Simulation summary

Q: What does r2SCAN meta-GGA give for SrTc2O8 in R-3?
A: The isochoric heat capacity (50 K) is 62 J/(mol K), the isochoric heat capacity (100 K) is 114 J/(mol K), the isochoric heat capacity (200 K) is 173 J/(mol K), the isochoric heat capacity (298 K) is 204 J/(mol K), the isochoric heat capacity (600 K) is 246 J/(mol K) and the isochoric heat capacity (1000 K) is 263 J/(mol K).